crystal	space group	theory	volume of the unit cell (Z = 1) [Å³]
Sc3Ni2Ag	P4/mmm	MACE-MPA-0 (machine-learned potential)	104.3